Calculated properties

| compound | space group | system | theory | remark | maximum zone-center phonon frequency (no LO-TO splitting) [1/cm] |
|---|---|---|---|---|---|
| TaNbP2 | Pmm2 | +0.75% (010) biaxial strain | DFT-r2SCAN | without LO-TO splitting | 398 |